DFT results

r²SCAN predicts that orthorhombic Pd3BaGe (#74) has a shear modulus of 26.9 GPa, a Young's modulus of 73.2 GPa, a Poisson's ratio of 0.36, a density of 8.07 g/cm^3, an incompressibility K of 84.9 GPa and an elastic anisotropy index Aᵁ of 0.80.

r²SCAN predicts that orthorhombic Ni3Fe5 (#65) has a shear modulus of 77 GPa and a Young's modulus of 202 GPa.

r²SCAN gives cubic RhSbSe (#198) a shear modulus of 75 GPa and a Young's modulus of 187 GPa.

r²SCAN gives monoclinic MnBe35Se36 (#8) a shear modulus of 42 GPa and a Young's modulus of 101 GPa.

r2SCAN+rVV10 gives Ge2TeSe (Pm) a shear modulus of 25 GPa and a Young's modulus of 61 GPa.

r²SCAN predicts that Cu2HgSiSeS3 (Cm) has a shear modulus of 28.9 GPa, a Young's modulus of 76.9 GPa, a Poisson's ratio of 0.33, a density of 5.51 g/cm^3, an incompressibility K of 76.0 GPa and an elastic anisotropy index Aᵁ of 0.84.

r²SCAN predicts that tetragonal IrNi3Ca2Ge4 (#115) has a shear modulus of 57.5 GPa, a Young's modulus of 148 GPa, a Poisson's ratio of 0.29, a density of 7.50 g/cm^3, an incompressibility K of 117 GPa and an elastic anisotropy index Aᵁ of 0.17.

r²SCAN gives cubic PdNi4Sc (#216) a shear modulus of 84.5 GPa, a Young's modulus of 219 GPa, a Poisson's ratio of 0.30, a density of 8.45 g/cm^3, an incompressibility K of 179 GPa and an elastic anisotropy index Aᵁ of 0.03.

r²SCAN gives antiperovskite AlCe3N a shear modulus of 47 GPa and a Young's modulus of 113 GPa.

r2SCAN+rVV10 gives monoclinic PSe (#14) a shear modulus of 7.6 GPa, a Young's modulus of 19.3 GPa, a Poisson's ratio of 0.27, a density of 3.46 g/cm^3, an incompressibility K of 11.9 GPa and an elastic anisotropy index Aᵁ of 2.6.

r²SCAN predicts that orthorhombic SrZnO2 (strontium zinc oxide) (#33) has a shear modulus of 18.3 GPa, a Young's modulus of 51.5 GPa, a Poisson's ratio of 0.41, a density of 4.90 g/cm^3, an incompressibility K of 90.7 GPa and an elastic anisotropy index Aᵁ of 0.93.

r²SCAN predicts that orthorhombic In2ZnMg8 (#71) has a shear modulus of 19.6 GPa, a Young's modulus of 51.2 GPa, a Poisson's ratio of 0.31, a density of 3.38 g/cm^3, an incompressibility K of 43.9 GPa and an elastic anisotropy index Aᵁ of 0.99.

r²SCAN gives monoclinic TiLuO3 (#9) a shear modulus of 84 GPa and a Young's modulus of 217 GPa.

r²SCAN predicts that monoclinic Al3W (#12) has a shear modulus of 100 GPa and a Young's modulus of 246 GPa.

r2SCAN+U predicts that TiGeF6 (Fm-3m) has a shear modulus of 18.8 GPa, a Young's modulus of 51.5 GPa, a Poisson's ratio of 0.37, a density of 2.83 g/cm^3, an incompressibility K of 66.2 GPa and an elastic anisotropy index Aᵁ of 7.5.

r²SCAN gives trigonal Ca2BaO3 (#164) a shear modulus of 58.4 GPa, a Young's modulus of 146 GPa, a Poisson's ratio of 0.25, a density of 4.58 g/cm^3, an incompressibility K of 97.5 GPa and an elastic anisotropy index Aᵁ of 0.04.

r²SCAN gives orthorhombic AlZn5Ca6 (#65) a shear modulus of 24.0 GPa, a Young's modulus of 59.1 GPa, a Poisson's ratio of 0.23, a density of 3.34 g/cm^3, an incompressibility K of 36.9 GPa and an elastic anisotropy index Aᵁ of 1.4.

r²SCAN gives cubic GdTlSe2 (#227) a shear modulus of 25 GPa and a Young's modulus of 63 GPa.

r²SCAN gives monoclinic RbSbO2 (#15) a shear modulus of 15.2 GPa, a Young's modulus of 38.5 GPa, a Poisson's ratio of 0.27, a density of 4.71 g/cm^3, an incompressibility K of 21.0 GPa and an elastic anisotropy index Aᵁ of 3.9.

PBEsol predicts that PbHfO3 (Pnma) has a shear modulus of 76 GPa and a Young's modulus of 199 GPa.

r²SCAN predicts that orthorhombic NbScB3 (#63) has a shear modulus of 211 GPa and a Young's modulus of 485 GPa.

r²SCAN predicts that Cu2Mn3TiS8 (R-3m) has a shear modulus of 33.7 GPa, a Young's modulus of 89.7 GPa, a Poisson's ratio of 0.33, a density of 4.03 g/cm^3, an incompressibility K of 87.6 GPa and an elastic anisotropy index Aᵁ of 0.71.

r²SCAN predicts that orthorhombic VHfP (#62) has a shear modulus of 122 GPa, a Young's modulus of 303 GPa, a Poisson's ratio of 0.24, a density of 9.71 g/cm^3, an incompressibility K of 195 GPa and an elastic anisotropy index Aᵁ of 0.39.

r2SCAN+U gives trigonal PdNiZnF6 (#163) a shear modulus of 35.0 GPa, a Young's modulus of 94.2 GPa, a Poisson's ratio of 0.35, a density of 5.26 g/cm^3, an incompressibility K of 98.6 GPa and an elastic anisotropy index Aᵁ of 0.98.